{"compound": "Sc4Ag2AuAl", "space_group": "R-3m, No. 166", "method": "DFT-HSE06", "unit cell volume (hexagonal axes, 24 atoms) [Å³]": 477.4, "volume per atom [Å³]": 19.89}
{"compound": "Cd3SSe2", "space_group": "P31m, No. 157", "method": "PET-MAD-S 1.6 (machine-learned potential)", "unit cell volume (Z = 2) [Å³]": 331.3, "volume per atom [Å³]": 27.61}
{"compound": "TaNBr", "space_group": "Pmmn, No. 59", "method": "r²SCAN+rVV10", "unit cell volume [Å³]": 114.7, "number of formula units Z": 2}
{"compound": "Ti2RhZn", "space_group": "P4/mmm", "method": "DFT-r2SCAN", "unit cell volume [Å³]": 59.96, "number of atoms in the cell": 4, "volume per atom [Å³]": 14.99}
{"compound": "InGa3Al2N6", "space_group": "P-4m2", "method": "DFT-PBEsol", "unit cell volume [Å³]": 140.1, "number of formula units Z": 1}
{"compound": "Ca2SeTe", "space_group": "P-6m2, No. 187", "method": "PET-OMat-S (machine-learned potential)", "unit cell volume [Å³]": 119.8, "number of formula units Z": 1}
{"compound": "TiRu2Ge", "space_group": "Fm-3m, No. 225", "method": "MS-PBEl", "unit cell volume [Å³]": 220.3, "number of formula units Z": 4}
{"compound": "Cu2TlGaS4", "space_group": "I-4, No. 82", "method": "DFT-PBEsol", "unit cell volume (16 atoms) [Å³]": 319.2}
{"compound": "SrBi2O4", "space_group": "C2/m", "method": "rVV10", "unit cell volume (28 atoms) [Å³]": 517.9}
{"compound": "Sn4SSe3", "space_group": "Pmmm, No. 47", "method": "r²SCAN+SOC", "unit cell volume [Å³]": 211.5, "number of formula units Z": 1}
{"compound": "SrCaNb2B8", "space_group": "Immm, No. 71", "method": "r²SCAN+SOC", "unit cell volume [Å³]": 260.2, "number of atoms in the cell": 24, "volume per atom [Å³]": 10.84}
{"compound": "Ta8Si3C", "space_group": "P422", "method": "MACE-MPA-0 (machine-learned potential)", "unit cell volume [Å³]": 186.5, "number of formula units Z": 1}